| compound | space group | theory | result |
|---|---|---|---|
| K2Nb3Se6 | #193 | PBEsol | shear modulus G 29 GPa; Young's modulus E 72 GPa |
| Na8ZnMn2O3F8 | #156 | r2SCAN+U | shear modulus G 29 GPa; Young's modulus E 75 GPa |
| NdMg4Ga2 | Cmmm | r²SCAN | shear modulus G 35 GPa; Young's modulus E 86 GPa |
| Lu3B3N | #164 | r²SCAN | shear modulus G 108 GPa; Young's modulus E 261 GPa |
| HoIrSn | #189 | r²SCAN | shear modulus G 46.6 GPa; Young's modulus E 125 GPa; Poisson's coefficient ν 0.34; ρ 12.7 g cm⁻³; bulk modulus −V(∂P/∂V) 132 GPa; elastic anisotropy index Aᵁ 1.0 |
| LiGdCl4 | #88 | r²SCAN | shear modulus G 12.9 GPa; Young's modulus E 35.1 GPa; Poisson's coefficient ν 0.36; ρ 3.68 g cm⁻³; bulk modulus −V(∂P/∂V) 41.9 GPa; elastic anisotropy index Aᵁ 2.3 |
| La4ScMg3 | P4/mmm | r²SCAN | shear modulus G 21.0 GPa; Young's modulus E 52.4 GPa; Poisson's coefficient ν 0.25; ρ 4.44 g cm⁻³; bulk modulus −V(∂P/∂V) 34.7 GPa; elastic anisotropy index Aᵁ 2.4 |
| Fe6Ga | #12 | r²SCAN | shear modulus G 78 GPa; Young's modulus E 203 GPa |